Calculated properties

## triclinic tungsten(VI) oxytetrafluoride (P-1)
DFT-PBE results
remark: it relaxed far from the starting structure
unit cell volume: 479.5 Å³
number of formula units Z: 4

## tetragonal Cd1 In2 Mg1 Pt2 (P-4m2)
DFT-PBEsol results
unit cell volume: 126.3 Å³
number of formula units Z: 1

## monoclinic S3 Th1 (P21/m)
MACE-MPA-0+D3(BJ) (machine-learned potential) results
unit cell volume (Z = 2): 194.7 Å³
volume per atom: 24.34 Å³

## Ba6TiV5O18 (P1)
PBE+U results
unit cell volume: 402.6 Å³
number of atoms in the cell: 30

## CdZnTe2 (R3m)
DFT-PBEsol results
unit cell volume (hexagonal axes, 12 atoms): 372.7 Å³

## orthorhombic Cr3 Ni3 Pd1 (Cmcm)
DFT-r2SCAN results
unit cell volume (Z = 4): 343.3 Å³

## trigonal Cu3 Ga2 (P-3m1)
DFT-r2SCAN results
unit cell volume: 69.91 Å³
number of formula units Z: 1

## monoclinic As2 In6 N3 Sb1 (Cm)
PET-MAD-S 1.6 (machine-learned potential) results
unit cell volume: 528.7 Å³
number of atoms in the cell: 24